Calculated properties

Q: What does DFT-r2SCAN give for Ti₄AuC₂Bi (space group P6̄m2, no. 187)?
A: The N(E_F) is 0.60 per eV per atom.

Task: estimate the DFT-r2SCAN result for Hg₅ZnS₅Te (space group Cm, no. 8) (same cell size and shape as Pb₅ZnS₅Te).
Answer: ⟨d_NN⟩ 2.462 Å and average distance from the Hg site to its first coordination shell 2.863 Å

Task: estimate the HSE06+SOC result for electrons in the conduction band of BiMg₂GaO₆ (space group R3, no. 146).
Answer: highest power factor normalised by the relaxation time at 300 K 2.5 ×10¹⁰ W/(m K² s), highest power factor normalised by the relaxation time at 600 K 6.6 ×10¹⁰ W/(m K² s) and highest power factor normalised by the relaxation time at 900 K 12 ×10¹⁰ W/(m K² s)

Q: What does r2SCAN+rVV10 give for TlInCl₄ (space group I4₁/amd, no. 141)?
A: The electron DOS effective mass is 3.3 mₑ, the effective density of states in the conduction band at 300 K is 1.5e+20 cm^-3, the energy offset of the second conduction band from the first is 0.00 eV, the effective mass of holes is 1.7 mₑ, the hole density-of-states effective mass is 4.2 mₑ and the effective density of states in the valence band at 300 K is 2.2e+20 cm^-3.

Q: What does DFT-r2SCAN give for Ni2GeO4 (space group Fd-3m) (-2% biaxial strain in the (001) plane)?
A: The lowest Γ-point phonon frequency excluding acoustic modes (imaginary reported as negative) is 164.5 cm-1.

Q: What does r2SCAN+rVV10 give for Sb2OSeS (space group C2/m)?
A: The formation enthalpy is -0.69 eV per atom.

Q: What does DFT-PBEsol give for Te substituting for Br (site 2 of 2) in CaHBr2 (space group P-1) (1 in 16) (remark: doubtful: the cell isn't fully relaxed)?
A: The theoretical largest spacing between adjacent energy levels near the Fermi level is 3.097 eV and the theoretical HOMO-LUMO gap is 0.447 eV.

Q: What does r2SCAN+SOC give for electrons in MgSiAsP (space group I212121)?
A: The Seebeck coefficient α for a doping density of 1e+18/cm³ at 600 K is -471 μV K⁻¹, the Seebeck coefficient α for a doping density of 1e+19/cm³ at 600 K is -280 μV K⁻¹ and the Seebeck coefficient α for a doping density of 1e+20/cm³ at 600 K is -137 μV K⁻¹.

Q: What does DFT-r2SCAN give for Y2Sc4Ge3O2 (space group I4/mmm)?
A: The Y 4d orbital occupancy per atom is 1.9, the occupied Y 4d band center relative to the Fermi level is -2.65 eV, the Sc 3d orbital occupancy per atom is 1.7, the occupied Sc 3d band center relative to the Fermi level is -2.94 eV, the Ge 4s orbital occupancy per atom is 1.4 and the occupied Ge 4s band center relative to the Fermi level is -8.74 eV.

Task: estimate the DFT-r2SCAN result for montebrasite (LiAl(PO₄)(OH)).
Answer: ω_max 3573 cm-1, highest LO phonon frequency at Γ 3573 cm-1, arithmetic mean of the phonon frequencies 655 cm-1, equivalent Debye temperature for the first phonon frequency moment 1257 K, largest phonon band gap 2307 cm-1 and zero-point vibrational energy 121.8 meV per atom

Task: estimate the r2SCAN+rVV10 result for a random mixed crystal of Ti(Te₁₋ₓSₓ)₂ (x = 0.2575) (space group P3̄m1, no. 164).
Answer: average first-neighbour Ti–Te interatomic distance 2.77 Å and average first-neighbour Ti–S interatomic distance 2.42 Å

Task: estimate the DFT-r2SCAN result for VPd₅Au₆ (space group Cmmm, no. 65).
Answer: closest Pd–Au contact distance 2.78 Å and closest V–Pd contact distance 2.79 Å